Simulation summary

Task: estimate the DFT-r2SCAN result for monoclinic Zn2HfO4 (C2/m, #12).
Answer: Pugh's ratio B/G 2.28, longitudinal sound velocity 5.02 km/s, shear sound velocity 2.64 km/s, average elastic wave velocity v_m 2.96 km/s, T_Debye 377 K and glass limit of κ_lat 1.1 W/m·K